DFT results

Compound, Space group, Case, Method, Remark, Result
Gd2OS2, "P21/c, monoclinic", -, r²SCAN, -, shear modulus 44.0 GPa; Young's modulus 114 GPa; Poisson ratio 0.30; density 6.55 g/cm³; hydrostatic bulk modulus 91.9 GPa; universal anisotropy index 0.22
2H-SnS2, P-3m1, Nb on Sn's site, HSE06, -, transition level above valence band (+1/0) 1.11 eV; transition level below conduction band (+1/0) 1.21 eV
PtTeS on MoTe2, -, -, HSE06 with r²SCAN's spin-orbit shift, "unreliable, as it has next to no gap", calculated lower sheet's gap 1.37 eV; calculated upper sheet's gap 1.23 eV
RbMgFe2Br8, "P1, triclinic", -, HSE06, -, sizes of the largest moments within atomic spheres (Fe) 3.92 μB; sizes of the largest moments within atomic spheres (Br) 0.17 μB
C18H16MnN5O4, "P-1, triclinic", -, r²SCAN with spin–orbit coupling, -, magnetic anisotropy constant 0.23 MJ/m³; magnetic anisotropy energy 0.59 meV per magnetic atom
TcAl4, "Cm, monoclinic", -, r²SCAN, -, "electrons per atom (filled shells, Tc 4d) 6.5; band centre from the Fermi level (filled shells, Tc 4d) -2.70 eV; electrons per atom (filled shells, Al 3p) 2.1; band centre from the Fermi level (filled shells, Al 3p) -4.43 eV"
Ca4MgB3N6, Im-3m, -, r²SCAN, -, nearest neighbours (B–N) 1.34 Å; nearest neighbours (Mg–N) 2.21 Å; nearest neighbours (Ca–N) 2.55 Å
SrSn(PO4)2, C2/c, holes, HSE06 with spin–orbit coupling, -, highest power factor over relaxation time (300 K) 7.7 ×10¹⁰ W/(m K² s); highest power factor over relaxation time (600 K) 17 ×10¹⁰ W/(m K² s); highest power factor over relaxation time (900 K) 20 ×10¹⁰ W/(m K² s)
Pr5B2C5, P4/ncc, -, r²SCAN, -, interband ε2 (0.5 eV) 13; interband ε2 (0.75 eV) 15; interband ε2 (1 eV) 13; interband ε2 (1.25 eV) 12; interband ε2 (1.5 eV) 10; interband ε2 (2 eV) 8.8
Rb2AsO3F, "Pnma, orthorhombic", -, r²SCAN, -, "electrons per atom (filled shells, Rb 4p) 6.0; band centre from the valence band top (filled shells, Rb 4p) -8.50 eV; electrons per atom (filled shells, As 4s) 0.5; band centre from the valence band top (filled shells, As 4s) -7.52 eV; electrons per atom (filled shells, As 4p) 1.2; band centre from the valence band top (filled shells, As 4p) -3.80 eV"
V5Ru6Rh, "Immm, orthorhombic", -, r²SCAN, -, interband ε2 (0.5 eV) 89; interband ε2 (0.75 eV) 62; interband ε2 (1 eV) 53; interband ε2 (1.25 eV) 48; interband ε2 (1.5 eV) 49; interband ε2 (2 eV) 50
NiRhPdSn, I-4m2, -, r²SCAN, -, states at Fermi level with spin-orbit coupling 0.65 per eV per atom
Y9In3N2, "P-3m1, trigonal", -, r²SCAN, -, bulk modulus 72 GPa
Sc6Bi4SeS, "C2, monoclinic", -, r²SCAN, -, mean distance from the Bi site to its 6 nearest neighbours 2.959 Å
Cs2Sc5Cu6Sn6, "P3m1, trigonal", -, r²SCAN+rVV10, -, magnetic moment 0.00 μB/atom
La2CoPt, "Amm2, orthorhombic", -, r²SCAN, -, resistivity times mean free path along worst axis 26.8 ×10⁻¹⁶ Ω m²